Computed values

Q: What does r²SCAN give for HfNiP2 [P4/nmm]?
A: The formation energy relative to the convex hull is 48 meV/atom, the crystal binding energy relative to isolated atoms is 5.39 eV/atom, the DOS at the Fermi level is 0.30 per eV per atom, the band-structure Sommerfeld coefficient γ_band is 2.80 mJ/(mol K²), the calculated density is 8.78 g/cm³ and the formation enthalpy with spin-orbit coupling is -0.935 eV/atom.

Task: estimate the r²SCAN result for Sc2Zn3Si [Fmmm].
Answer: formation energy relative to the convex hull 45 meV/atom, crystal binding energy relative to isolated atoms 3.37 eV/atom, DOS at the Fermi level 0.47 per eV per atom, band-structure Sommerfeld coefficient γ_band 6.66 mJ/(mol K²) and calculated density 5.19 g/cm³